Q: What does r2SCAN meta-GGA give for RhGa3O6 in R-3?
A: The total spin moment per formula unit is 0.00 μB.

Q: What does r2SCAN meta-GGA give for Li2W4O13 in C2?
A: The net moment per formula unit is 0.00 μB.

Q: What does r2SCAN meta-GGA give for SnGa2Nb5 in Fmmm?
A: The net magnetic moment is 0.00 μB per formula unit.

Task: estimate the HSEsol result for In7La24SbO48 in Cm.
Answer: total magnetic moment 0.00 μB/formula unit